DFT results

formula, theory, remark, result, measured
film of Ti2AlN(0001) on AgTaF6(001), r²SCAN+rVV10 with HSE06 band edges, this method failed a lab check: a barrier's change between two metals on one substrate, electron barrier height 1.06 eV; hole barrier height 4.14 eV, -
Fm-3m CoSi2(111) on P63/mmc BN(0001), r²SCAN+rVV10 with HSE06 band edges, this method failed a lab check: a barrier's change between two metals on one substrate, electron barrier height 3.67 eV; hole barrier height 1.85 eV, -
film of PdCoO2 on CdS(000-1), r²SCAN with HSE06 band edges, this method failed a lab check: a barrier's change between two contacts on one III–V crystal; this method failed a lab check: a barrier's change between two nitrides or other such compounds on Si or Ge, electron barrier height -0.10 eV; hole barrier height 2.26 eV, -
P63/mmc Ti(10-10) on P3221 SiO2(01-11), r²SCAN+rVV10 with HSE06 band edges, this method failed a lab check: a barrier's change between two metals on one substrate, electron barrier height 2.18 eV; hole barrier height 5.68 eV, "Ti on SiO2 (amorphous): Schottky barrier for electrons = 2.7 eV (film, metal-SiO2-Si(100) tunnel diodes, oxide 2-4 nm, mean value, C-V curves)"
a-InLuO3/GaN insulator-semiconductor interface, r²SCAN with hybrid band edges, a learned potential made the glass; this method failed a lab check: barrier for electrons, conduction-edge offset (insulator relative to the semiconductor) -0.685 eV, -
film of LaPt2(111) on IrF3(01-12), r²SCAN+rVV10 with HSE06 band edges, this method failed a lab check: a barrier's change between two metals on one substrate, electron barrier height 2.37 eV; hole barrier height 0.86 eV, -
MoP on 3C-SiC(001), r²SCAN with HSE06 band edges, this method failed its lab check, electron barrier height 0.69 eV; hole barrier height 1.53 eV, -
P63/mmc Mg(10-10) on P21/c GeS2(001), r²SCAN+rVV10 with HSE06 band edges, this method failed a lab check: a barrier's change between two metals on one substrate, electron barrier height 1.33 eV; hole barrier height 2.12 eV, -
P213 PtAl(100) on R-3c Ga2O3(10-11), r²SCAN+rVV10 with HSE06 band edges, this method failed a lab check: a barrier's change between two metals on one substrate, electron barrier height 0.49 eV; hole barrier height 4.15 eV, -
Pm-3m FeRh(110) on P42/mnm MgF2(110), r²SCAN+rVV10 with HSE06 band edges, this method failed a lab check: a barrier's change between two metals on one substrate, electron barrier height 2.78 eV; hole barrier height 6.86 eV, -
film of ZrN(100) on Cs2S3(110), r²SCAN+rVV10 with HSE06 band edges, this method failed a lab check: a barrier's change between two metals on one substrate, electron barrier height 0.37 eV; hole barrier height 2.05 eV, -
WO3(010)–Pd(111) interface, r²SCAN+rVV10 with HSE06 band edges, -, electron barrier height 0.130 eV, -
film of Pt2Ge(11-21) on CaPdF6(01-12), r²SCAN+rVV10 with HSE06 band edges, this method failed a lab check: a barrier's change between two metals on one substrate, electron barrier height 1.28 eV; hole barrier height 3.16 eV, -
film of VB2 on 4H-SiC(0001), r²SCAN with HSE06 band edges, this method failed its lab check, electron barrier height 0.36 eV; hole barrier height 2.78 eV, -
film of V3S(110) on MgSiAs2(110), r²SCAN+rVV10 with HSE06 band edges, this method failed a lab check: a barrier's change between two metals on one substrate, electron barrier height 0.696 eV; hole barrier height 1.06 eV, -
"film of NiAl(110) on Rb2Te(110), fit 2", r²SCAN+rVV10 with HSE06 band edges, this method failed a lab check: a barrier's change between two metals on one substrate, electron barrier height 0.701 eV; hole barrier height 1.82 eV, -
film of PtSe2(0001) on SrTe(100), r²SCAN+rVV10 with HSE06 band edges, this method failed a lab check: a barrier's change between two metals on one substrate, electron barrier height 1.85 eV; hole barrier height 0.35 eV, -
film of Hf on Ge(100), r²SCAN with HSE06 band edges, -, electron barrier height 0.35 eV; hole barrier height 0.30 eV, "Hf on Ge: Schottky barrier for electrons = 0.64 eV (300 K, n-type, highest reported value)"
baddeleyite-type HfO2(111)–Na(110) interface, r²SCAN+rVV10 with HSE06 band edges, -, electron barrier height 0.838 eV, -
film of TiN(100) on Lu2SiO5(20-1), r²SCAN+rVV10 with HSE06 band edges, this method failed a lab check: a barrier's change between two metals on one substrate, electron barrier height 1.79 eV; hole barrier height 4.72 eV, -
film of PtSb on α-Ga2O3(0001), r²SCAN with HSE06 band edges, this method failed its lab check, electron barrier height 2.03 eV; hole barrier height 2.59 eV, -
film of TaO2(100) on Cu2CdGeSe4(103), r²SCAN+rVV10 with HSE06 band edges, this method failed a lab check: a barrier's change between two metals on one substrate, electron barrier height -0.18 eV; hole barrier height 1.00 eV, -
film of Ca3Au on InAlAs2(110), r²SCAN with HSE06 band edges, this method failed its lab check, electron barrier height 0.27 eV; hole barrier height 1.09 eV, -
amorphous Mg2Nb2O7 on GaN, r²SCAN with hybrid band edges, a learned potential made the glass; this method failed a lab check: barrier for electrons, conduction-edge offset (insulator relative to the semiconductor) 1.04 eV, -